{"formula": "Cd₄ZnO₅", "sg": "R-3m", "xc": "DFT-LDA", "volume of the unit cell (hexagonal axes) [Å³]": 361.2, "number of atoms in the cell": 30}